According to PET-OMat-S (machine-learned potential), ordered Ta₂.₅Nb₀.₅CN₂ (#44) has a cell volume V of 282.2 Å³ and a number of atoms in the cell of 24.
According to r²SCAN, SnTa₂ (#194) has a volume of the conventional unit cell of 113.2 Å³, a number of atoms in the cell of 6 and a volume per atom of 18.86 Å³.
According to r²SCAN, Ga₂AsBr (#31) has a cell volume V (8 atoms) of 228.7 Å³ and a volume per atom of 28.58 Å³.
According to r2SCAN+rVV10, NaAlGeSe4 (I-4) has a unit cell volume of 380.4 Å³ and a number of formula units Z of 2.
At the r²SCAN level, Pb₃Sn₂Se₃Te₂ (#166) shows a volume of the conventional unit cell (hexagonal axes, Z = 3) of 918.9 Å³ and a volume per atom of 30.63 Å³.
At the GGA-PBEsol level, Mn₂TmGe₂ (#139) shows a cell volume V (10 atoms) of 161.0 Å³ and a volume per atom of 16.10 Å³.
At the GGA-PBEsol level, TlSe-type TlInTe₂ shows a conventional cell volume of 503.7 Å³, a number of formula units Z of 4 and a volume per atom of 31.48 Å³.
According to r²SCAN, β-YF3-type SmF₃ has a volume of the unit cell (16 atoms) of 205.1 Å³.
According to MACE-MPA-0 (machine-learned potential), IrTi₄ (#87) has a unit cell volume of 160.7 Å³, a number of atoms in the cell of 10 and a volume per atom of 16.07 Å³.
At the r²SCAN level, InNb₄C₂S (#187) shows a conventional cell volume (Z = 1) of 118.5 Å³ and a volume per atom of 14.81 Å³.
According to LDA, cubic HfO2 (Fm-3m) has a volume of the unit cell of 124.7 Å³, a number of atoms in the cell of 12 and a volume per atom of 10.39 Å³.
At the HSE06 level, Ba2CaTaSe6 (C2/m) shows a unit-cell volume (Z = 2) of 581.2 Å³.
At the r2SCAN+rVV10 level, ordered Mg₁.₅Zn₀.₅CuSi (#156) shows a cell volume of 127.9 Å³ and a number of atoms in the cell of 8.
According to MACE-MPA-0 (machine-learned potential), Tl₆PtSr (#123) (remark: doubtful: it relaxed to a cell whose proportions differ from the given one's by over 8%) has a cell volume V (8 atoms) of 250.3 Å³.
According to r2SCAN+U, MnTe₆O₁₃ (#148) has a unit cell volume (hexagonal axes) of 1777 Å³, a number of formula units Z of 6 and a volume per atom of 14.81 Å³.
At the GGA-PBEsol level, SiWO₅ (#107) shows a cell volume of 207.4 Å³ and a number of formula units Z of 2.
At the r²SCAN level, MnP-type PdGe (#62) shows a conventional cell volume of 129.1 Å³ and a number of formula units Z of 4.
According to GGA-PBEsol, Ta2GaC (R3m) has a unit cell volume (hexagonal axes) of 167.4 Å³ and a number of formula units Z of 3.
According to r2SCANh, dwornikite (NiSO₄·H₂O) has a unit cell volume (36 atoms) of 340.9 Å³ and a volume per atom of 9.470 Å³.
According to GGA-PBE, Pb₃C₂Ge (#156) has a cell volume (6 atoms) of 141.8 Å³ and a volume per atom of 23.64 Å³.
At the GGA-PBE level, Zr₂ScKO₆ (#38) shows a cell volume V of 288.5 Å³, a number of atoms in the cell of 20 and a volume per atom of 14.43 Å³.
According to r²SCAN, AlCo₈Sc₃ (#160) has a volume of the unit cell (hexagonal axes, 36 atoms) of 480.6 Å³ and a volume per atom of 13.35 Å³.
According to GGA-PBEsol, CuO (P42/mnm) has a volume of the unit cell of 93.94 Å³, a number of atoms in the cell of 8 and a volume per atom of 11.74 Å³.
At the r2SCAN+rVV10 level, Na2TiCl6 (R-3) shows a cell volume V (hexagonal axes) of 642.6 Å³ and a number of formula units Z of 3.
At the r²SCAN level, Gd2C2I (C2/m) shows a unit-cell volume (Z = 2) of 213.1 Å³.
At the MACE-MPA-0 (machine-learned potential) level, Zn₆NiMn (#225) (remark: not the ground state) shows a volume of the conventional unit cell of 435.1 Å³ and a number of formula units Z of 4.
At the PET-OMAD-S (machine-learned potential) level, delta-WN (#187) shows a conventional cell volume (Z = 1) of 20.21 Å³.
At the r²SCAN level, CaHgSn (P63/mmc) shows a unit cell volume of 164.5 Å³ and a number of formula units Z of 2.
According to mBEEF, SnSi₃ (#187) has a unit-cell volume of 186.2 Å³ and a number of formula units Z of 2.
At the r²SCAN level, PtYSi (#194) shows a conventional cell volume (6 atoms) of 120.1 Å³.
According to r²SCAN, InSbTeO₆ (#149) has a unit-cell volume of 147.3 Å³, a number of atoms in the cell of 9 and a volume per atom of 16.37 Å³.
At the WC level, Al₃ScO₆ (#8) shows a unit cell volume (Z = 2) of 206.1 Å³.